compound & symmetry & case & functional & remark & result \\
\hline
Ba2 In1 Te5 Ti1 & Cmc2_1, No. 36 & - & r²SCAN+rVV10 & - & mean net atomic charge of Ba from Bader analysis 1.41 e; mean net atomic charge of In from Bader analysis 0.79 e; mean net atomic charge of Ti from Bader analysis 1.46 e; mean net atomic charge of Te from Bader analysis -1.01 e \\
Ac2VN3 & C2/c & - & DFT-r2SCAN & - & unscreened plasma frequency 1.65 eV; root-mean-square Fermi velocity 2.05 ×10⁵ m/s; figure of merit ρ0λ 40.7 ×10⁻¹⁶ Ω m²; minimum plasma frequency 1.14 eV; highest plasma frequency ωp in any direction 2.03 eV; figure of merit ρλ along the optimal transport axis 29.4 ×10⁻¹⁶ Ω m² \\
Am2 O6 Pu1 & P-3m1, No. 164 & - & DFT-r2SCAN & - & minimum plutonium–oxygen bond distance d_min 2.26 Å; minimum americium–oxygen bond distance d_min 2.33 Å \\
Hf1 Ni1 Rh1 Zn1 & I-4m2, No. 119 & - & DFT-r2SCAN & - & density of states at the Fermi level with spin-orbit coupling 0.31 per eV per atom; cohesive energy with SOC 4.95 eV per atom \\
gallium arsenide (110)/gallium phosphide (110) stack & - & - & r²SCAN+rVV10 with dielectric-dependent hybrid r²SCAN band edges & this method missed its lab check & CBM of GaAs relative to GaP -0.38 eV \\
Ba2 Ir1 Sr6 & Fm-3m, No. 225 & - & DFT-r2SCAN & - & theoretical density 3.51 g/cm^3 \\
Nb1 O4 Sr2 & I4/mmm, No. 139 & - & r²SCAN+rVV10 & - & magnetization M 0.00 μB per atom \\
half-Heusler MnRhSb & - & - & DFT-PBEsol & - & ωp for majority-spin electrons 4.1 eV; majority-spin DOS at EF 0.38 per eV per atom; EPC constant λ (majority spin) 0.46; transport EPC parameter in the majority spin channel 0.49; Drude plasma energy ħω_p in the minority-spin channel 1.5 eV; N(EF) for minority spin 0.22 per eV per atom \\
Rh1 Sb1 Se1 & P2_13, No. 198 & point defect V_Rh, in the growth that favours it most & r²SCAN with HSE06 band edges & - & energy of formation for net charge 0 with the electron chemical potential at the VBM 2.21 eV; energy of formation for net charge -1 with the electron chemical potential at the VBM 2.81 eV; energy of formation for net charge -2 with the electron chemical potential at the VBM 3.73 eV; energy of formation for net charge -3 with the electron chemical potential at the VBM 4.69 eV \\
Bi2TiO5 & C2/c & - & DFT-r2SCAN & - & CBM effective mass 1.10 m0 \\
Au1 Cl4 K5 & C2/m, No. 12 & - & revTPSS & doubtful: it includes the strain energy of another functional's geometry & enthalpy of formation -1.58 eV per atom \\
Pnnm CaCl2(010) on I-42d CuGaS2(110) & - & - & r²SCAN+rVV10 & - & work of separation 0.412 J/m^2; minimum interfacial distance 2.28 Å; interface dipole -0.0691 eV \\
CuAuIn2S4 & Fmm2 & interstitial H & r²SCAN with HSE06 band edges & - & (-/+) defect level above the top of the valence band 1.59 eV; (-/+) defect level below the bottom of the conduction band 0.16 eV \\
Cu1 Nb1 O1 Rb1 Te3 Tl1 & P2_1/c, No. 14 & point defect Sb_Te & r²SCAN, against HSE06's band edges & - & donor level below the CBM 1.31 eV; acceptor ionization energy ΔEA from the valence band edge 0.81 eV; deepest defect transition level, from the nearer of the VBM and CBM 0.81 eV \\
aluminum arsenide (111)A/bismuth trifluoride (101) stack & - & - & r²SCAN+rVV10 with HSE06 band edges & - & VBM of AlAs relative to BiF3 3.48 eV \\
Ca2 Co1 Ni1 O12 Si4 & C2, No. 5 & - & r²SCAN+U & - & vib. free energy (50 K) 86 meV atom⁻¹; vib. free energy (100 K) 85 meV atom⁻¹; vib. free energy (200 K) 79 meV atom⁻¹; vib. free energy (298 K) 66 meV atom⁻¹; vib. free energy (600 K) -5 meV atom⁻¹; vib. free energy (1000 K) -152 meV atom⁻¹ \\